First-principles data

1. In6GeBr8 (R-3, No. 148): r²SCAN+rVV10 formation energy relative to the convex hull 101 meV per atom, cohesive energy per atom 2.79 eV atom⁻¹, theoretical density 4.62 g/cm³
2. diamond cubic Si: diffusion Monte Carlo on cohesion (with LDA's fixed nodes, against r²SCAN+rVV10) change in cohesive energy on going from DFT to diffusion QMC -0.18 eV atom⁻¹
3. C22H22N6O4 (P-1, No. 2): r²SCAN+rVV10 formation energy relative to the convex hull 195 meV per atom, cohesive energy per atom 5.02 eV atom⁻¹, theoretical density 1.51 g/cm³
4. Ba(AsF6)2 (P1), Mo on As's site, site 1a at 0.49 0.54 0.26, in the growth that favours it most: r²SCAN+rVV10 with HSE06 band edges formation energy at the VBM for charge state +1 -3.56 eV, formation energy at the VBM for charge state 0 0.45 eV, formation energy at the VBM for charge state -1 6.96 eV
5. NaBaAlS3 (Pnma, No. 62): r²SCAN + spin-orbit coupling r2SCAN band gap with spin-orbit coupling 3.10 eV
6. LaAu2InAl (P4/nmm, No. 129): r2SCAN magnitude of e²qQ/h at the In site 104 MHz, highest In NQR frequency 17.3 MHz, main component Vzz of the EFG tensor at Al -0.34 ×10²¹ V/m², EFG asymmetry parameter η at the Al site 0.00, magnitude of e²qQ/h at the Al site 1.21 MHz, highest Al NQR frequency 0.362 MHz
7. Ba2LaAuO6 (Fm-3m, No. 225): r2SCAN volume per atom 15.9 A^3/atom
8. amorphous Si52Al37Sc11 oxide: a learned potential mass per unit volume 2.553 g/cm³, total atom concentration 73.564 atoms/nm³, mean coordination number (CN) of cations 4.272
9. Gd3GaCl3 (Pm-3m, No. 221): r²SCAN+rVV10 minimum Gd–Cl interatomic distance 2.83 Å, minimum Gd–Ga interatomic distance 2.83 Å
10. Sr3GeSe4 (Pmm2, No. 25): r²SCAN+rVV10 and r²SCAN Fröhlich coupling constant α for electrons 3.15, electron-polaron binding energy Eb 57 meV, Fröhlich electron-phonon coupling parameter for holes 3.38, hole polaron binding energy 61 meV, average LO phonon energy 17 meV
11. ordered GaAs0.875P0.125 (F-43m, No. 216): r²SCAN + spin-orbit coupling undoped conductivity σ divided by scattering time τ at 600 K 0.00018 ×10¹⁸ per Ω m s, undoped conductivity σ divided by scattering time τ at 900 K 0.0086 ×10¹⁸ per Ω m s
12. ScRh2Al (P4/mmm, No. 123): r2SCAN minimum Rh–Al interatomic distance 2.68 Å, minimum Sc–Rh interatomic distance 2.68 Å